DFT results

Compound, Symmetry, Theory, Remark, Magnetic moment [μB per formula unit]
CuInSn2SiN4, P2_1, r²SCAN+rVV10, -, 0.00
LaNb7O19, P1, HSE06 hybrid DFT, -, 0.00
CsAlP2O7, P2_1/c, r²SCAN+rVV10, -, 0.00
ScNbN2, R-3m, DFT (PBEsol), -, 0.00
FeAs3, Im-3, r2SCAN meta-GGA, -, 0.00
Bi7Ge8NbTe20, Cm, r²SCAN+rVV10, the magnetic order is undecided, 2.00
PdTi4Te8, P-3m1, r2SCAN meta-GGA, -, 3.18
Nd2CuO4, I4/mmm, DFT-LDA, other calculations of this phase find no net moment, 5.56
CoMn2MoO6, R3, r²SCAN+U, -, 0.00
Sc2Sn2O5, P4bm, r²SCAN+rVV10, -, 0.00
delafossite YCuO2, R-3m, r2SCAN meta-GGA, -, 0.00
Ni2VSn, I4/mmm, r2SCAN meta-GGA, -, 0.00
RbAgGe2S5, P222_1, r2SCAN meta-GGA, -, 0.00
La2RuN3, Immm, r2SCAN meta-GGA, -, 0.00
Co2Pt2PdNi, C2/m, PW91, another spin order may be lower, 5.55
U5ON3, P2_1/m, r2SCAN meta-GGA, the magnetic order is undecided, 0.00
PoTeSe, P21/m, rev-vdW-DF2, -, 0.00
ScMnRhPt, F-43m, MS2, -, 4.81
Ca12Mg7, Im-3, r2SCAN meta-GGA, -, 0.00
HgCoVO4, Cmcm, PBE+U, another spin order may be lower, 4.00
Sr7In, Pnma, r2SCAN meta-GGA, -, 0.79
LaNiIn4, Cmcm, DFT (PBE), -, 0.00
BeAlVO4, Cmcm, r²SCAN+U, -, 0.00
Na2InNiF8, P2/m, HSE06 hybrid DFT, another spin order may be lower, 1.00